Simulation summary

S2SeSr4Te (Cmmm, #65) was studied in DFT-HSE06, where its conventional cell volume (16 atoms) equals 494.4 Å³.

Within PET-OMat-S (machine-learned potential), Au2CoInPd (P3m1, #156) (remark: not the ground state) is found to have a conventional cell volume (5 atoms) of 93.12 Å³.

Within DFT-r2SCAN, RuPdP (F-43m) is found to have a conventional cell volume (Z = 4) of 172.0 Å³.

Al3PtSi2Zr3 (P-62m, #189) was studied in DFT-PBEsol, where its volume of the conventional unit cell (Z = 1) equals 150.8 Å³.

ordered PtGa0.5Al1.5 (P-4m2, #115) was studied in r²SCAN+rVV10, where its unit cell volume equals 102.4 Å³ and its number of atoms in the cell equals 6.

Within DFT-r2SCAN, Co2Rh3Ru3 (Pmm2, #25) is found to have a cell volume V (Z = 1) of 104.8 Å³ and a volume per atom of 13.10 Å³.

NaMn2SbPo (I41md) was studied in DFT-r2SCAN, where its cell volume V (Z = 4) equals 572.8 Å³.

Within DFT-r2SCAN, In4O9Sc2 (P-3c1, #165) is found to have a unit cell volume (Z = 2) of 372.3 Å³.

LiRu3Ti2 (P-3m1, #164) was studied in DFT-r2SCAN, where its volume of the conventional unit cell equals 82.14 Å³ and its number of formula units Z equals 1.

Within DFT-r2SCAN, Co6MnTi (P4/mmm, #123) (remark: doubtful) is found to have a cell volume V of 93.68 Å³ and a number of formula units Z of 1.

CaPd2Zn9 (P6/mmm, #191) was studied in DFT-r2SCAN, where its conventional cell volume (12 atoms) equals 191.0 Å³ and its volume per atom equals 15.92 Å³.

MnCoGe (Pnma) was studied in DFT-r2SCAN, where its unit cell volume (12 atoms) equals 155.8 Å³.

Within HISS, CuInNi8Sn2 (P3m1, #156) is found to have a unit cell volume of 150.8 Å³, a number of formula units Z of 1 and a volume per atom of 12.56 Å³.

Ba2CaO12PbZr4 (I4/mmm, #139) was studied in DFT (LDA), where its unit cell volume (Z = 2) equals 554.0 Å³.

hexagonal close-packed iridium was studied in DFT-PBEsol, where its conventional cell volume (2 atoms) equals 28.30 Å³ and its volume per atom equals 14.15 Å³.

Within AM05, Ca3IrO6 (Fm-3m, #225) (remark: doubtful) is found to have a volume of the unit cell of 534.8 Å³ and a number of atoms in the cell of 40.

GaAl7N8 (Pmm2) was studied in r²SCAN+D4, where its unit-cell volume (16 atoms) equals 167.2 Å³ and its volume per atom equals 10.45 Å³.

Within PET-OMAD-S (machine-learned potential), ordered TaAs0.5P0.5 (Pmc21, #26) is found to have a cell volume of 132.4 Å³ and a number of atoms in the cell of 8.

Ag2Cl6IrK (R-3, #148) was studied in r²SCAN+rVV10, where its unit-cell volume (hexagonal axes, Z = 3) equals 778.2 Å³.

Within r²SCAN+rVV10, Ge3NaO9Ta (P-6c2, #188) is found to have a volume of the unit cell (28 atoms) of 409.6 Å³.

Y3PdZn2 (P-3m1) was studied in DFT-PBEsol, where its volume of the conventional unit cell (6 atoms) equals 128.5 Å³ and its volume per atom equals 21.41 Å³.

Within SevenNet-l3i5 (machine-learned potential), AlInO7Si2 (C2, #5) is found to have a cell volume (22 atoms) of 242.2 Å³ and a volume per atom of 11.01 Å³.

Within DFT-r2SCAN, CeSe6Ta3 (P6322, #182) is found to have a conventional cell volume (20 atoms) of 477.2 Å³.

Within revTPSS, antiperovskite InNSc3 is found to have a unit cell volume of 87.96 Å³ and a number of formula units Z of 1.